Computed values

Task: estimate the QSGW result for Ge2 Si1 Sn1 [I-42d].
Answer: QSGW direct band gap 1.27 eV